Computed values

| Crystal | Space group | Functional | Conventional cell volume (18 atoms) [Å³] |
|---|---|---|---|
| orthorhombic H6Mn2Ni | Immm | r2SCAN | 108.5 |